First-principles data

compound, space group, functional, product of resistivity and electron mean free path along the least favourable axis [×10⁻¹⁶ Ω m²]
B2Ir5MgZr2, #127, r2SCAN, 213
B4HfTi, #71, r2SCAN, 24.7
InRuY3, #69, r2SCAN, 30.7
CuTh2, #140, r2SCAN, 13.7